DFT results

At the r2SCAN+rVV10 level, Rb2La2US6 (C2/m) shows an effective electron mass at 8° to the a direction of 36 m_e.

At the r2SCAN+U+rVV10 level, monoclinic Br2CoFK (P2_1/m) shows an electron effective mass along b of 10 m_e.